| Crystal | Symmetry | Theory | Result |
|---|---|---|---|
| Ca₂Pd₂Ag | Immm | r²SCAN | volume of the unit cell (Z = 2) 218.0 Å³ |
| Y₃BC₃ | P4/mmm | r²SCAN | unit cell volume (7 atoms) 106.8 Å³ |
| HfTiIr₄Ga₂ | Cmmm | r2SCAN+SOC | volume of the unit cell 239.1 Å³; number of formula units Z 2 |
| GeSi₁₁ | P-4m2 | GGA-PBEsol | unit cell volume 243.1 Å³; number of atoms in the cell 12 |